{"formula": "AuV2O6", "sg": "C2/c", "xc": "r²SCAN+U", "VB1–VB2 splitting in the spin channel of the VBM [eV]": 0.04}
{"formula": "CuAl3P2Se2", "sg": "No. 115", "xc": "r2SCAN", "energy above hull (E_hull) [meV/atom]": 6, "cohesive energy of the solid [eV/atom]": 4.06, "mass density [g/cc]": 3.59}
{"formula": "strontium titanium iron oxide (Sr3TiFe2O9)", "sg": "No. 123", "case": "uniaxial strain ∥ [110]: +1.6%", "xc": "WC", "magnetic moment [Bohr magnetons per atom]": 0.45}
{"formula": "BaCrWO6", "sg": "C2", "xc": "r²SCAN + SOC", "spin contribution to the magnetization [T]": 0.18}
{"formula": "tantalum telluride (Ta7Te12)", "sg": "No. 12", "xc": "r²SCAN+rVV10", "μ_0M [T]": 0.011, "spin polarization of the density of states at the Fermi level [%]": 24}
{"formula": "zirconium iridium silicide (Zr2Ir3Si)", "sg": "No. 166", "xc": "r2SCAN", "principal component of the electric field gradient at the zirconium site [×10²¹ V/m²]": 2.72, "EFG asymmetry parameter η at the Zr site": 0.00, "absolute value of the nuclear quadrupole coupling constant of zirconium [MHz]": 11.6, "highest ν_NQR(Zr) [MHz]": 3.47, "principal component of the electric field gradient at the silicon site [×10²¹ V/m²]": -2.02, "EFG asymmetry parameter η at the Si site": 0.00}
{"formula": "Ca2SiSe4", "sg": "Pnma", "case": "self-trapped electron", "xc": "r²SCAN+rVV10", "trapping energy [eV]": 0.07, "energy level below the conduction band minimum [eV]": 0.65, "distortion energy E_dist [eV]": 0.58, "hopping barrier [eV]": 0.07}
{"formula": "alpha-tellurium dioxide", "case": "Sb-for-Te substitution (SbTe)", "xc": "HSE06", "ZPL of the conduction-band-to-defect transition (initial charge state 0) [eV]": 3.11, "lattice reorganization energy λ (e⁻ capture, initial q = 0) [eV]": 1.03, "average vibrational quantum for electron capture by a centre of charge 0 [meV]": 69, "lower limit on the Huang–Rhys factor for electron capture by a center of charge 0": 15.0, "classical electron capture barrier for charge state 0 [eV]": 1.05, "E_em (radiative e⁻ capture, initial charge 0) [eV]": 2.08}